Computed values

DFT (r2SCAN) gives CuScZrSe4 (copper scandium zirconium selenide) (Imma) (600 K) a κ_lat (a axis) of 2.0 W m-1 K-1, a lattice thermal conductivity along the b axis of 1.9 W m-1 K-1 and a κ_L along c of 1.8 W m-1 K-1.

r2SCAN+rVV10 predicts that the (10-1) surface plane of Ba2VS4 (barium vanadium sulfide) (P21/m) (Ba-terminated, with S beneath) has an out-of-plane displacement of outer barium atoms (positive away from the slab centre) of -0.12 Å.

DFT (r2SCAN) predicts that the As 3d core level of ZrCuSiAs-type LaZnAsO (P4/nmm) (reference: arsenic, in space group 166) has an electron binding energy with the valence band edge E_v taken as zero of 40.16 eV, a core-level shift of -1.54 eV, an initial-state component of the XPS chemical shift of -1.85 eV and a final-state contribution to the core-level shift of 0.31 eV.

DFT (r2SCAN) predicts that FeGeO (Amm2) (remark: metallic, and in good metals electrons carry most of the heat) has a Pugh's ratio B/G of 2.53, a compressional wave velocity of 4.83 km s⁻¹, a speed of sound (transverse waves) of 2.45 km s⁻¹, a mean sound velocity v_m of 2.75 km s⁻¹, a characteristic Debye temperature Θ of 347 K and an amorphous limit of the lattice thermal conductivity of 0.97 W m-1 K-1.

DFT (r2SCAN) predicts that NaLiO (sodium lithium oxide) (P4/nmm) has an electric field gradient V_zz at Na of -0.101 ×10²¹ V/m², a (V_xx − V_yy)/V_zz at the Na site of 0.00, a magnitude of C_Q(Na) of 0.255 MHz, a highest ν_NQR(Na) of 0.127 MHz, an electric field gradient V_zz at Li of 0.055 ×10²¹ V/m² and a (V_xx − V_yy)/V_zz at the Li site of 0.00.

r2SCAN+rVV10 with HSE06 band edges predicts that C on As's site in Ca2MgAs2 (Cmc21) (site 4a at 0 0.18 0.75) (remark: further charges may be stable) has an E_ZPL (electron capture, initial charge 0) of 1.37 eV, a Franck–Condon relaxation energy on electron trapping by the 0 charge state of 0.35 eV, a mean energy of the phonons coupled to electron capture by a center of charge 0 of 26 meV, a S (Huang–Rhys, lower bound) for e⁻ capture at q = 0 of 13.4, a configuration-coordinate crossing-point barrier for electron capture by the 0 charge state of 0.73 eV and an emission maximum assuming radiative electron capture by a center of charge 0 of 1.01 eV.

DFT (r2SCAN) gives KRuIrO6 (potassium ruthenium iridium oxide) (P312) an electric field gradient V_zz at K of -1.43 ×10²¹ V/m², a (V_xx − V_yy)/V_zz at the K site of 0.00, a magnitude of C_Q(K) of 2.09 MHz, a highest ν_NQR(K) of 1.04 MHz, an electric field gradient V_zz at Ru of 6.81 ×10²¹ V/m² and a (V_xx − V_yy)/V_zz at the Ru site of 0.00.

DFT (r2SCAN) gives ScWN3 (scandium tungsten nitride) (Ama2) an atomic volume of 13 Å³ per atom.

DFT (r2SCAN) predicts that Co2ThSiC (Cmcm) has a Co spin moment magnitude (with SOC) of 0.72 μ_B.

DFT (r2SCAN) predicts that β-VAg3O4 has a splitting of the top two valence bands of 0.44 eV.

r2SCAN+rVV10 gives TaSe3(001)/Mo3Al2C(110) a work per unit area to separate the interface into two free surfaces of 1.88 J/m², a minimum atom–atom distance between film and substrate of 2.43 Å and a work function difference (TaSe3 minus Mo3Al2C) of 1.47 eV.

DFT (r2SCAN) predicts that intermetallic NiRh (C2/m) has a nickel 3d density of states at the Fermi energy per eV per nickel atom of 1.15 and a rhodium 4d density of states at the Fermi energy per eV per rhodium atom of 1.12.